First-principles data

junction between InGaP (In fraction 0.8125) and InAlAs (In fraction 0.3125), pseudomorphic on GaAs₀.₅Sb₀.₅(001); HSE06 + SOC; conduction-band edge of the second layer above that of the first layer 0.429 eV; valence-band edge of the first layer above that of the second layer -0.087 eV; calculated energy gap of the first layer 1.377 eV; calculated energy gap of the second layer 1.719 eV
junction between Si₀.₄₀₆₂₅Ge₀.₅₆₂₅Sn₀.₀₃₁₂₅ and Ge, pseudomorphic on Ge(001); HSE06 + SOC; conduction-band edge of the second layer above that of the first layer 0.192 eV; valence-band edge of the first layer above that of the second layer -0.229 eV; calculated energy gap of the first layer 0.753 eV; calculated energy gap of the second layer 0.716 eV
junction between SiGe (Ge fraction 0.15625) and SiSn (Sn fraction 0.03125), pseudomorphic on Si(110); HSE06 + SOC; conduction-band edge of the second layer above that of the first layer -0.068 eV; valence-band edge of the first layer above that of the second layer 0.023 eV; calculated energy gap of the first layer 0.993 eV; calculated energy gap of the second layer 0.948 eV
Zn0.4375Cd0.5625Se/Zn0.0625Mg0.9375S0.75Se0.25 on InP(001); HSE06 + SOC; conduction-band edge of the second layer above that of the first layer 1.09 eV; valence-band edge of the first layer above that of the second layer 1.01 eV; calculated energy gap of the first layer 1.68 eV; calculated energy gap of the second layer 3.79 eV
GaP/GaAs0.125P0.75Sb0.125 on GaP(001); HSE06 + SOC; conduction-band edge of the second layer above that of the first layer -0.107 eV; valence-band edge of the first layer above that of the second layer -0.549 eV; calculated energy gap of the first layer 2.218 eV; calculated energy gap of the second layer 1.562 eV
junction between HgCdSe (Hg fraction 0.1875) and ZnSeTe (Te fraction 0.8125), pseudomorphic on GaSb(001); HSE06 + SOC; conduction-band edge of the second layer above that of the first layer 1.313 eV; valence-band edge of the first layer above that of the second layer -0.595 eV; calculated energy gap of the first layer 1.035 eV; calculated energy gap of the second layer 1.754 eV
junction between InGaSb (In fraction 0.125) and InGaSb (In fraction 0.25), pseudomorphic on In₀.₂₅Ga₀.₇₅Sb(001); HSE06 + SOC; conduction-band edge of the second layer above that of the first layer -0.007 eV; valence-band edge of the first layer above that of the second layer 0.022 eV; calculated energy gap of the first layer 0.305 eV; calculated energy gap of the second layer 0.320 eV
β-AlGaO3/β-Al0.5Ga1.5O3 on β-AlGaO3(−201); a dielectric-dependent hybrid + SOC; conduction-band edge of the second layer above that of the first layer -0.518 eV; calculated energy gap of the first layer 6.335 eV; calculated energy gap of the second layer 5.650 eV
junction between In₀.₀₆₂₅Al₀.₈₁₂₅Ga₀.₁₂₅N and AlGaN (Al fraction 0.9375), pseudomorphic on AlN(0001); HSE06 + SOC; conduction-band edge of the second layer above that of the first layer 0.520 eV; calculated energy gap of the first layer 4.742 eV; calculated energy gap of the second layer 5.474 eV
junction between Ge and SiGe (Ge fraction 0.0625), pseudomorphic on Si₀.₅Ge₀.₅(001); HSE06 + SOC; conduction-band edge of the second layer above that of the first layer -0.629 eV; valence-band edge of the first layer above that of the second layer 0.757 eV; calculated energy gap of the first layer 0.681 eV; calculated energy gap of the second layer 0.809 eV
junction between AlAsP (P fraction 0.3125) and InGaP (In fraction 0.25), pseudomorphic on GaAs(110); HSE06 + SOC; conduction-band edge of the second layer above that of the first layer 0.178 eV; valence-band edge of the first layer above that of the second layer -0.262 eV; calculated energy gap of the first layer 1.983 eV; calculated energy gap of the second layer 1.899 eV
β-Al0.75Ga1.25O3/β-Ga2O3 on β-Al0.75Ga1.25O3(010); a dielectric-dependent hybrid + SOC; conduction-band edge of the second layer above that of the first layer -0.800 eV; calculated energy gap of the first layer 5.973 eV; calculated energy gap of the second layer 5.204 eV
junction between MgSTe (Te fraction 0.125) and Cd₀.₈₇₅Mg₀.₁₂₅S₀.₈₁₂₅Te₀.₁₈₇₅, pseudomorphic on InP(001); HSE06 + SOC; conduction-band edge of the second layer above that of the first layer -1.197 eV; valence-band edge of the first layer above that of the second layer -0.423 eV; calculated energy gap of the first layer 3.386 eV; calculated energy gap of the second layer 1.766 eV
junction between In₀.₃₁₂₅Al₀.₂₅Ga₀.₄₃₇₅As₀.₄₃₇₅P₀.₅₆₂₅ and AlGaAs (Al fraction 0.1875), pseudomorphic on GaAs(001); HSE06 + SOC; conduction-band edge of the second layer above that of the first layer -0.110 eV; valence-band edge of the first layer above that of the second layer -0.235 eV; calculated energy gap of the first layer 1.88 eV; calculated energy gap of the second layer 1.53 eV
junction between AgNbO₃ and KTaO₃, pseudomorphic on KTaO₃(001); a dielectric-dependent hybrid + SOC (remark: this method failed a lab check: barrier for electrons); conduction-band edge of the second layer above that of the first layer 0.671 eV
junction between LaAl₀.₇₅Lu₀.₂₅O₃ and KNbO₃, pseudomorphic on SrTiO₃(001); a dielectric-dependent hybrid + SOC (remark: this method failed a lab check: barrier for electrons); conduction-band edge of the second layer above that of the first layer -3.339 eV